Calculated properties

| crystal | symmetry | functional | remark | result |
|---|---|---|---|---|
| tetragonal RbCaF3 | - | r2SCAN+rVV10 | - | unit cell volume (20 atoms) 343.8 Å³ |
| AuGe4 | Ccce | GGA-PBEsol | - | unit cell volume (Z = 4) 373.0 Å³ |
| Co2PtFe4 | I4mm | EAM (force field) | doubtful: it relaxed to a cell whose proportions differ from the given one's by over 8% | unit cell volume 162.3 Å³; number of atoms in the cell 14 |
| InScTl2Se4 | P2/m, monoclinic | PET-OMat-S (machine-learned potential) | - | unit cell volume 220.1 Å³; number of atoms in the cell 8 |
| KCu4AsS4 | P21, monoclinic | MS2 | - | unit cell volume 382.2 Å³; number of atoms in the cell 20 |
| Ba2Cu2O3 | C2/m, monoclinic | rev-vdW-DF2 | - | unit cell volume (14 atoms) 294.3 Å³ |
| CaMgCo2N2 | P-4m2, tetragonal | r²SCAN | - | unit cell volume 80.82 Å³; number of atoms in the cell 6 |
| PtIn6Ga2O8 | Fm-3m, cubic | r²SCAN | - | unit cell volume 1009 Å³; number of atoms in the cell 68; volume per atom 14.84 Å³ |
| Mg3Hg3Se5Te | P3m1, trigonal | LDA | - | unit cell volume 336.7 Å³; number of atoms in the cell 12 |
| rock-salt KBr | - | PBEsol, at 300 K with vibrations, on the crystal relaxed again in that | - | unit cell volume 291.9 Å³; number of atoms in the cell 8 |
| Sc2Hf3N6 | C2/m, monoclinic | r²SCAN | - | unit cell volume 275.7 Å³; number of formula units Z 2 |
| Sc4RuIr | P4/mmm, tetragonal | r²SCAN | - | unit cell volume 121.6 Å³; number of atoms in the cell 6 |
| Ni2AlSe2 | I4/mmm | SevenNet-l3i5 (machine-learned potential) | - | unit cell volume (10 atoms) 170.1 Å³ |
| Cd4TeSe3 | P-43m, cubic | HSE06+D3 | - | unit cell volume 232.6 Å³; number of formula units Z 1 |
| Sn3Si2 | Imm2, orthorhombic | PET-OMAD-S (machine-learned potential) | - | unit cell volume 565.0 Å³; number of formula units Z 4 |
| Zr3RuZn2 | P4/mmm, tetragonal | HSEsol | - | unit cell volume (Z = 1) 105.2 Å³; volume per atom 17.53 Å³ |
| GaAl2BN4 | Pm, monoclinic | LDA | - | unit cell volume 74.04 Å³; number of atoms in the cell 8 |
| mullite-type Bi2Ga2Al2O9 | - | GGA-PBEsol | - | unit cell volume (Z = 2) 371.1 Å³ |
| γ-CuBr | F-43m | GFN1-xTB (tight binding) | - | unit cell volume 196.0 Å³; number of formula units Z 4 |
| Mg3HgIr2Cu6 | R3m | PET-MAD-S 1.6 (machine-learned potential) | - | unit cell volume (hexagonal axes) 524.1 Å³; number of formula units Z 3; volume per atom 14.56 Å³ |
| Cs3RbNa2As2 | P3m1, trigonal | GGA-PBEsol | - | unit cell volume 303.6 Å³; number of formula units Z 1 |
| Sc4Sb2PS | P4/mmm, tetragonal | PET-OMAD-S (machine-learned potential) | - | unit cell volume (Z = 1) 170.2 Å³ |
| HfTa5N6 | P-6m2 | optB86b-vdW | - | unit cell volume (12 atoms) 129.2 Å³ |
| InAl3N3Sb | P3m1, trigonal | HSE06 | - | unit cell volume 125.6 Å³; number of formula units Z 1 |